Simulation summary

compound, symmetry, theory, result
In2MgSe2S2, R-3m, HSE06+D3, "conventional cell volume (hexagonal axes, Z = 3) 514.3 Å³; volume per atom 24.49 Å³"
Ta2MoIr, Fm-3m, r2SCAN+SOC, conventional cell volume 259.9 Å³; number of formula units Z 4
Al3V2, P4/m, GGA-PBEsol, conventional cell volume (Z = 2) 141.3 Å³
In4RbBr5, R-3m, r2SCAN+rVV10, conventional cell volume (hexagonal axes) 1086 Å³; number of formula units Z 3
Ni3Pd4, C2/m, r²SCAN, conventional cell volume (Z = 2) 186.2 Å³; volume per atom 13.30 Å³
CuTi2B2, Cmmm, PET-OMAD-S (machine-learned potential), conventional cell volume 105.8 Å³; number of atoms in the cell 10
pyrite-type SiAs2, -, DFT-LDA, conventional cell volume (Z = 4) 215.3 Å³; volume per atom 17.94 Å³
PbErH, P-6m2, r2SCAN+rVV10, conventional cell volume (3 atoms) 57.42 Å³
NiLa2Ba2As4, P2/m, r²SCAN, conventional cell volume 1061 Å³; number of atoms in the cell 36
MoPtO4, P4/n, r2SCAN+U, conventional cell volume (12 atoms) 195.6 Å³
HfZrAlN3, P3m1, RPBE, conventional cell volume (6 atoms) 66.50 Å³
YKSTe, R3m, HSE, "conventional cell volume (hexagonal axes, 12 atoms) 364.7 Å³"
Ti2ScCa3O9, P-3m1, SevenNet-0 (machine-learned potential), conventional cell volume (Z = 1) 187.9 Å³; volume per atom 12.53 Å³
cubic CsPbF3, Pm-3m, PBE+D3(BJ), conventional cell volume 117.3 Å³; number of formula units Z 1
TaLiNa2S4, P-42m, r2SCAN+rVV10, conventional cell volume 281.1 Å³; number of atoms in the cell 8; volume per atom 35.14 Å³
ordered InAs0.625Sb0.375, Cm, PET-OMat-S (machine-learned potential), conventional cell volume 1030 Å³; number of atoms in the cell 32; volume per atom 32.20 Å³